Simulation summary

With HSE06, we obtain for C3H7ClOSn [P21/c, No. 14] a calculated band gap Eg of 4.11 eV.
With HSE06, we obtain for NiRhY [Imma, No. 74] a calculated band gap Eg of 0.00 eV.